α-iron(II) sulphate by r2SCAN+U → net magnetization 0.00 μB per atom